Simulation summary

1. BaMgBiH [P4/nmm], (101) surface, 8.4 Å film: MS-B86bl surface IP 4.14 eV
2. YAgZrS₄ (011) surface [No. 74], top layer half a plane of Y, then Ag, from the bulk band edges: DFT-HSE06 surface IP 4.58 eV
3. C40 chromium disilicide (101̄0) surface, top layer half a plane of Si, then Cr, from the bulk band edges: DFT-r2SCAN surface IP 4.48 eV
4. Al2O3 [C2/c], (010) surface, 8.6 Å film: HSEsol surface IP 8.26 eV
5. BaLaAlTe₄ (011) surface [No. 11], top layer Te, then Ba, Te and Te, from the bulk band edges: DFT-HSE06 surface IP 4.53 eV
6. Ba2CuWO6 [I4/mmm], (101) surface, ending in half a plane of Cu over BaO2, from the bulk band edges: DFT-r2SCAN surface IP 4.59 eV
7. LiO (dilithium peroxide) [No. 62], (010) surface, thickness t = 9.8 Å: DFT (LDA) surface IP 5.40 eV
8. Be27S26 [F-43m], (110) surface: DFT-r2SCAN surface IP 5.86 eV
9. Mg₃MoO₆ (112̄0) surface [No. 146], top layer 2 O, then O, from the bulk band edges: DFT-r2SCAN surface IP 7.57 eV
10. ZnNbO₃F (100) surface [No. 12], top layer O, then Zn, from the bulk band edges: DFT-r2SCAN surface IP 7.44 eV
11. Pr₆RuBr₁₀ (011) surface [No. 2], top layer Br, then Br (out of PrBr), Br, Pr, Pr (out of PrBr) and PrBr, from the bulk band edges: r2SCAN+rVV10 (remark: 4f levels left out) surface IP 4.03 eV
12. ordered RuSe₀.₅S₁.₅ (010) surface [No. 4], top layer SeS, then 2 Ru, from the bulk band edges: DFT-HSE06 surface IP 5.82 eV
13. Cs₂PdSb₂ (110) surface [No. 63], top layer Cs, then Sb and Cs, from the bulk band edges: DFT-HSE06 surface IP 2.78 eV
14. Ca₃MoO₆ (112̄0) surface [No. 148], top layer O (out of CaO₂), then 2 Ca, from the bulk band edges: DFT-r2SCAN surface IP 5.09 eV
15. α-cristobalite silicon(IV) oxide (001) surface [No. 92], top layer O, then Si, from the bulk band edges: DFT-HSE06 surface IP 11.11 eV [measured: SiO2 (amorphous): surface ionisation energy 9.4 eV]
16. CaBe₂As₂ (101̄1) surface [No. 164], top layer Be, then As, from the bulk band edges: DFT-r2SCAN surface IP 3.73 eV
17. BaMg₂Bi₂ (001) surface [No. 139], top layer half a plane of Ba, then Bi, from the bulk band edges: DFT-HSE06 surface IP 2.06 eV
18. CsN₃O₄ (caesium dinitramide) [No. 29], (010) surface, top layer O, then O and O, from the bulk band edges: DFT-HSE06 surface IP 7.90 eV
19. ZrSnS₄, freestanding sheet: r2SCAN+rVV10 IP 6.94 eV
20. Rb₂Co₃S₄ (101) surface [No. 72], top layer S, then S, from the bulk band edges: DFT-r2SCAN surface IP 4.52 eV
21. Y₃CuGeS₇ (101̄0) surface [No. 173], top layer half a plane of Cu, then 2 S, from the bulk band edges: DFT-HSE06 surface IP 6.16 eV
22. AgSi₂SbAs₂ (100) surface [No. 36]: r2SCAN+rVV10 surface IP 5.13 eV
23. La₃AgSiS₇ (112̄0) surface [No. 173], top layer half a plane of Ag₂Si₂S₂, then S, from the bulk band edges: DFT-r2SCAN surface IP 5.87 eV
24. Cu₂ZnSnSe₃S (11̄0) surface [No. 1], top layer CuSnSeS, then ZnSe, from the bulk band edges: DFT-r2SCAN surface IP 5.27 eV